formula, symmetry, case, theory, remark, result
a-Zr18.18Al18.18O63.64 (at.%), -, interstitial Cl (Cl(i)), HSE, this method missed its lab check; a learned potential made the glass; only 2 of 6 sites gave a value, standard deviation over sites of the vertical level above valence band (charge +1 to 0) 0.16 eV
P42/mnm TaO2(100) on a P3121 GaPO4(0001) substrate, -, -, r²SCAN+rVV10 with HSE06 band edges, this method failed a lab check: a barrier's change between two metals on one substrate, electron barrier 2.27 eV; hole barrier 4.45 eV
orthorhombic Ba2BiInS5, Cmc21, Sn atom occupying an In lattice site (SnIn), DD-RSH-CAM, further charges may be stable, transition level above valence band (+1/-1) 1.94 eV; transition level below conduction band (+1/-1) 0.67 eV
tetragonal ammonium dihydrogen arsenate, I-42d, -, r²SCAN, -, gap slope with pressure 58.6 meV/GPa; calculated gap slope with log volume -1.24 eV; calculated least direct gap slope with log volume -1.43 eV; hydrostatic bulk modulus 21.2 GPa
triclinic Bi6CdNb3O18, P1, -, r²SCAN, -, net spin moment (with spin-orbit coupling) 1.00 μB per formula unit
hexagonal Zr5AlSb3, P63/mcm, "(10-11) slab, terminated by Al over Zr", r²SCAN, -, work function 3.83 eV
FeRh4Pt5, Pmmm, -, r²SCAN, -, nearest neighbours (Pt–Pt) 2.67 Å; nearest neighbours (Fe–Pt) 2.72 Å; nearest neighbours (Fe–Rh) 2.72 Å; nearest neighbours (Rh–Rh) 2.73 Å
orthorhombic Li2SnTeO6, Pnn2, -, r²SCAN, -, nearest neighbours (Te–O) 1.92 Å; nearest neighbours (Li–O) 1.94 Å; nearest neighbours (Sn–O) 2.04 Å